DFT results

TaTi₃Ru₂Rh₂Co₄Al₄ in Fmm2, No. 42 was studied in PET-OMat-S (machine-learned potential), where its unit cell volume equals 865.2 Å³ and its number of atoms in the cell equals 64.